First-principles data

HSE06 gives Al2Co2Ti in I4/mmm, no. 139 (remark: doubtful: it relaxed to a cell whose proportions differ from the given one's by over 8%) a unit cell volume (10 atoms) of 139.1 Å³.

B3LYP gives WCl6 in R-3 (remark: it relaxed far from the starting structure) a unit cell volume (hexagonal axes) of 2290 Å³ and a number of formula units Z of 3.

r2SCAN gives F6IrLa in R-3m, no. 166 a unit-cell volume (hexagonal axes) of 304.8 Å³, a number of atoms in the cell of 24 and a volume per atom of 12.70 Å³.

PET-MAD-S 1.6 (machine-learned potential) gives Sr2Ag3In6 in P-62m a cell volume V (Z = 1) of 289.0 Å³ and a volume per atom of 26.27 Å³.

r2SCAN predicts that HfZrSn2O8 in P422 has a unit cell volume of 134.2 Å³ and a number of formula units Z of 1.

r2SCAN gives NaCl-type OSr a unit cell volume of 138.1 Å³ and a number of atoms in the cell of 8.

r2SCAN+rVV10 gives KPt2 in P6/mmm, no. 191 a cell volume (3 atoms) of 77.43 Å³ and a volume per atom of 25.81 Å³.

HSE06 gives chalcopyrite AgInS2 a unit cell volume of 396.9 Å³ and a number of formula units Z of 4.

r2SCAN+rVV10 predicts that Cd2GeTe4 in I-4 has a conventional cell volume (14 atoms) of 459.5 Å³.

r2SCAN predicts that Li4S4Sn in I41/a, no. 88 has a volume of the conventional unit cell (36 atoms) of 695.2 Å³ and a volume per atom of 19.31 Å³.

HSE06 predicts that Ru3Si4W in R3, no. 146 has a volume of the unit cell (hexagonal axes, 24 atoms) of 316.7 Å³.

r2SCAN+rVV10 gives AlB5N5P in P-6m2, no. 187 a volume of the unit cell (Z = 1) of 147.6 Å³ and a volume per atom of 12.30 Å³.